Calculated properties

crystal; symmetry; theory; result
NiTaNb₂W₄; #12; DFT-r2SCAN; "volume of the conventional unit cell (16 atoms) 257.1 Å³; volume per atom 16.07 Å³"
Ga₃Al₂Sb₃Bi₂; #160; PET-OMat-S (machine-learned potential); "cell volume (hexagonal axes) 945.5 Å³; number of formula units Z 3; volume per atom 31.52 Å³"
ZnAl₂SnO₅; #147; r2SCAN+rVV10; volume of the unit cell (Z = 8) 830.9 Å³
Mo₄Si₂CN; #164; PET-OMat-S (machine-learned potential); unit-cell volume (Z = 1) 100.6 Å³
Ba2ZrTiO6; P4/mmm; DFT-PBE; "unit cell volume 140.3 Å³; number of formula units Z 1"
Co₃FeSi₄; #146; DFT-PBE; "unit cell volume (hexagonal axes) 264.4 Å³; number of formula units Z 3; volume per atom 11.02 Å³"
ThMnSi; #62; DFT-r2SCAN; "conventional cell volume 246.7 Å³; number of formula units Z 4"
K₄SbTaO₆; #143; DFT-r2SCAN; "cell volume 205.7 Å³; number of formula units Z 1; volume per atom 17.14 Å³"
Al₆NP₃Sb₂; #156; DFT-r2SCAN; "unit cell volume (12 atoms) 257.2 Å³; volume per atom 21.43 Å³"
TiNiSi; F-43m; DFT-r2SCAN; unit cell volume (Z = 4) 170.1 Å³
PdAuAg; I4mm; LAK; volume of the unit cell (6 atoms) 109.2 Å³
Fe₂Co; #139; DFT-r2SCAN; unit cell volume (Z = 2) 69.09 Å³